First-principles data

HSE run on orthorhombic Ga1 La3 O6 (No. 36) finished: calculated widest gap near the Fermi level = 5.509 eV, calculated gap between filled and empty levels = 5.509 eV
HSE12 run on Cd5Zn2S4Se3 (R3m), neutral Se vacancy (site 3 of 3), 42-atom cell finished: calculated widest gap near the Fermi level = 1.976 eV, calculated gap between filled and empty levels = 1.976 eV
r2SCAN+D3(BJ)-ATM run on SrHfV2O8 (P-3m1), neutral V interstitial, 36-atom cell finished: calculated widest gap near the Fermi level = 1.949 eV, calculated gap between filled and empty levels = 0.532 eV
HSE run on orthorhombic H2 O2 Sr1 (No. 62), Pb atom occupying a Sr lattice site (Pb_{Sr}), 1/8 substitution finished: calculated widest gap near the Fermi level = 5.186 eV, calculated gap between filled and empty levels = 5.186 eV
DSH run on rhombohedral Ba2 La1 Nb1 O6 (No. 148), Mo atom occupying a Nb lattice site (Mo_{Nb}), 1/4 substitution (remark: doubtful) finished: calculated widest gap near the Fermi level = 2.692 eV
mTASK run on monoclinic As1 Ga1 In5 P5 (No. 8) finished: calculated widest gap near the Fermi level = 1.613 eV, calculated gap between filled and empty levels = 1.613 eV
HSE run on t-Na₃SbS₄ finished: calculated widest gap near the Fermi level = 3.173 eV, calculated gap between filled and empty levels = 3.173 eV
HSE run on orthorhombic Al1 F5 Mn1 (No. 63), Si atom occupying an Al lattice site (Si_{Al}), 1/6 substitution (remark: doubtful: the moment doesn't fit the electron count, so bands are partly filled on this k-mesh) finished: calculated widest gap near the Fermi level = 5.319 eV, calculated gap between filled and empty levels = 0.000 eV, net spin moment of the cell = 29.5 μB, largest spin moment on one atom = 4.614 μB